Sr2IO6 in P4/mnc / r2SCAN / average Sr Bader charge: 1.68 e / average I Bader charge: 3.64 e / average O Bader charge: -1.17 e
Zr4PdAl in I422 / r2SCAN / average Zr Bader charge: 0.70 e / average Pd Bader charge: -2.14 e / average Al Bader charge: -0.67 e
Ta4FeRu3 in I4/mmm / r2SCAN / average Ta Bader charge: 1.09 e / average Fe Bader charge: -0.45 e / average Ru Bader charge: -1.31 e
La2RhPdP2 in P-6m2 / r2SCAN / average La Bader charge: 1.64 e / average Rh Bader charge: -0.72 e / average Pd Bader charge: -0.58 e / average P Bader charge: -0.99 e